DFT results

According to r2SCAN with HSE06 band edges, a Lu interstitial (Lu_i) in barium lutetium oxide (BaLu2O4) [Pnma] (remark: further charges may be stable) has a unpaired electrons (charge +3) of 0.00 and a unpaired electrons (charge +2) of 1. According to r2SCAN with HSE06 band edges, a Nb-on-Zr substitution (Nb_Zr) in PZT 50/50 (Pb2ZrTiO6) [P4mm] (remark: further charges may be stable) has a unpaired electrons (charge +1) of 0.00 and a unpaired electrons (charge 0) of 1. At the r2SCAN with HSE06 band edges level, a Si-on-N substitution (Si_N) in Y(CN2)F [P2_1/m] (reduced coordinates (0.56, 0.25, 0.78), position 2e) (remark: further charges may be stable) shows a unpaired electrons (charge +3) of 0.00, a unpaired electrons (charge +2) of 1, a unpaired electrons (charge 0) of 1 and a unpaired electrons (charge -1) of 0.00. According to r2SCAN with HSE06 band edges, a vacancy on the Mg sublattice (V_Mg) in chalcopyrite MgSnP2 (remark: further charges may be stable) has a unpaired electrons (charge +1) of 1, a unpaired electrons (charge 0) of 0.00 and a unpaired electrons (charge -2) of 0.00.